First-principles data

CoMg (Fd-3m, #227) was studied in r2SCAN meta-GGA, where its magnetic moment per formula unit equals 1.6 μB.
Gd4O4SeS (C2/m, #12) was studied in HSE06 hybrid DFT (remark: another spin order may be lower), where its magnetic moment equals 28.0 μB/formula unit.
Within r²SCAN+U, NbNi3O6 (Pbcn, #60) is found to have a net moment per formula unit of 0.00 μB.
BaCs2I4 (Fd-3m, #227) was studied in DFT (PBE), where its total magnetic moment per formula unit equals 0.00 Bohr magnetons.
Within DFT (PBEsol), Mo2Nb2C3 (C2/m, #12) is found to have a magnetic moment per formula unit of 0.00 μB.
Cu2PuSi2 (I4/mmm, #139) was studied in WC (remark: not the ground state), where its magnetic moment per formula unit equals 5.10 μB.
Within PBE+D3(BJ), 2H-VS2 (remark: other calculations of this phase find no net moment) is found to have a magnetic moment per formula unit of 0.77 μB.
TiPb2PoO6 (R3m, #160) was studied in HSE06 hybrid DFT, where its total spin moment equals 0.00 μB/formula unit.
Tc2Ti4O (Fd-3m, #227) was studied in r2SCAN meta-GGA, where its total moment μ_tot equals 0.00 μB per formula unit.
Ir3La3O11 (Pn-3, #201) was studied in r2SCAN meta-GGA (remark: the magnetic order is undecided), where its total spin moment per formula unit equals 0.5 μB.
Within r2SCAN meta-GGA, CuCoRu2 (R-3m, #166) (remark: doubtful; another spin order may be lower) is found to have a total spin moment per formula unit of 2.19 μB.
PtCo2CaO6 (C2, #5) was studied in r2SCAN meta-GGA, where its net moment per formula unit equals 0.00 μB.
Within r²SCAN+rVV10, C4N4S3 (P21/m) is found to have a total magnetic moment of 0.00 μB/formula unit.
rocksalt ZrC (Fm-3m, #225) was studied in r2SCAN meta-GGA, where its magnetic moment per formula unit equals 0.00 μB.
MgGaAlTe4 (I-4) was studied in r²SCAN+rVV10, where its magnetic moment per formula unit equals 0.00 μB.
In2PbTe2Se2 (Cccm, #66) was studied in r²SCAN+rVV10, where its total spin moment equals 0.00 μB/formula unit.